Task: estimate the r²SCAN result for the (0 0 1) surface of Bi5Nb3O16 (space group P2) (same orientation, cut at a different position) (remark: may be polar).
Answer: specific surface energy 1.11 J/m2

Task: estimate the r²SCAN result for the (2 1 0) surface of CaGeWO6 (space group Pna21).
Answer: specific surface energy 1.01 J/m2

Task: estimate the r2SCAN+U result for the (11-2) surface of CaCrF5 (space group C2/c) (ending in F over F, F and Ca2Cr2F4).
Answer: specific surface energy 0.57 J/m2

Q: What does r²SCAN give for the (1 1 1) surface of NbZn2Ga (space group P42/mmc)?
A: The specific surface energy is 1.96 J/m2.

Task: estimate the r²SCAN result for the (01-12) surface of ErNi3Al9 (space group R32) (no spin).
Answer: specific surface energy 1.84 J/m2

Task: estimate the r2SCAN+rVV10 result for the (1 0 1) surface of LiMoS2 (space group P-1).
Answer: specific surface energy 0.72 J/m2

Task: estimate the r2SCAN+rVV10 result for the (1 0 0) surface of V2MnPd8 (space group C2/m) (d_slab = 13.2 Å) (remark: doubtful: it includes the strain energy of another functional's geometry).
Answer: specific surface energy 2.36 J/m2

Q: What does r2SCAN+rVV10 give for the (1 0 -1) surface of Ag2Te17 (space group C2) (remark: may be polar)?
A: The specific surface energy is 0.30 J/m2.

Q: What does r2SCAN+rVV10 give for the (310) surface of Ba (space group Im-3m)?
A: The specific surface energy is 0.43 J/m2.

Q: What does r²SCAN give for the (12-32) surface of AlV3O6 (space group R-3)?
A: The specific surface energy is 1.42 J/m2.

Q: What does r²SCAN give for the (0 0 1) surface of IrIn6 (space group P4/mmm)?
A: The specific surface energy is 0.30 J/m2.

Q: What does HSE06 give for the (1 0 0) surface of Ni3Fe (space group P4/nmm) (d_slab = 4.9 Å) (remark: doubtful: it includes the strain energy of another functional's geometry)?
A: The specific surface energy is 1.80 J/m2.

Task: estimate the r²SCAN result for the (0 1 0) surface of IrTa7Nb7ReO40 (space group P1) (remark: may be polar).
Answer: specific surface energy 0.86 J/m2

Q: What does r²SCAN give for the (110) surface of Gd2Mg3Si3O12 (space group I41/acd)?
A: The specific surface energy is 2.07 J/m2.

Q: What does r²SCAN give for the (1 0 1) surface of Pt5InP (space group P4/mmm) (terminated by half a plane of Pt over Pt and Pt)?
A: The specific surface energy is 1.67 J/m2.

Q: What does r2SCAN+rVV10 give for the (1 1 1) surface of LiClO4 (space group Cmcm)?
A: The specific surface energy is 0.32 J/m2.